Calculated properties

Q: What does PBEsol give for AlFeCo2 (P4/mmm)?
A: The net magnetic moment is 4.81 μB per formula unit.

Q: What does r²SCAN+U give for MnRh2O4 (Fd-3m)?
A: The net magnetic moment is 0.00 μB per formula unit.